Computed values

Calculations on Sc2Co3In intermetallic (space group P63/mmc, hexagonal) with DFT-HSE06 yield a magnetic moment of 4.0 μB per formula unit.
Calculations on InAlTe2 (space group I4/mcm) with r²SCAN+rVV10 yield a net moment per formula unit of 0.00 μB.
With DFT-r2SCAN, we obtain for the thallium barium oxide Tl2Ba3O6 (space group I4/mmm, tetragonal) a total spin moment of 0.00 μB per formula unit.
Calculations on RbTl2I3 (space group P-3m1) with DFT-r2SCAN yield a magnetic moment per formula unit of 0.00 μB.
Calculations on NbTeSe (space group Imm2, orthorhombic) with DFT-PBEsol yield a magnetic moment of 0.00 μB per formula unit.
Calculations on Mn3VSe8 (space group P-3m1) with rVV10 (remark: another spin order may be lower) yield a net moment per formula unit of 9.95 μB.
Calculations on the barium scandium uranium oxide Ba2ScUO6 (space group Fm-3m, cubic) with r²SCAN+U yield a magnetic moment of 0.00 μB per formula unit.
Calculations on ilmenite FeTiO3 (space group R-3) with r²SCAN+U (remark: in its own antiferromagnetic order) yield a total spin moment of 0.00 μB per formula unit.